Computed values

We ran r2SCAN+rVV10 on amorphous Hf60Al19Zr16Ti5 oxide (remark: a learned potential made the glass) and found that its harmonic lattice specific heat C$_V$ at 500 K is 0.400 J g⁻¹ K⁻¹ and its harmonic lattice specific heat C$_V$ at 600 K is 0.415 J g⁻¹ K⁻¹.
When YMn3(BO3)4 (R3) (at 300 K) is calculated with r2SCAN+U, the lattice component of thermal conductivity (κ$_l$) is 3.8 W/mK, the isotopically pure κ$_{ph}$ is 3.8 W/mK, the lattice thermal conductivity κ$_L$ for 100 nm grains is 3.1 W/mK, the phononic thermal diffusivity is 1.4 mm²/s, the constant-volume heat capacity is 2.65 MJ/(m³ K) and the anharmonic phonon linewidth as a percentage of phonon frequency (weighted by heat capacity) is 2.0.
We ran DFT-r2SCAN on Ti$_3$C (titanium carbide) (Fddd) and found that its formation energy is -0.46 eV per atom.
We ran DFT-r2SCAN on TiPdNiAu (I-4m2) (remark: without LO-TO splitting) and found that its highest Γ-point phonon frequency is 229 1/cm.